Crystal  Symmetry  Theory  Plasma frequency [eV]  Rms Fermi velocity [×10⁵ m/s]  Resistivity times mean free path [×10⁻¹⁶ Ω m²]  Lowest plasma frequency [eV]  Highest plasma frequency [eV]  Resistivity times mean free path along best axis [×10⁻¹⁶ Ω m²]
Y5Cu2  C2/c  DFT-r2SCAN  1.45  1.62  40.7  1.18  1.78  28.3
Ti6SnSb  Amm2, no. 38  DFT-r2SCAN  1.74  1.96  34.3  1.63  1.80  33.4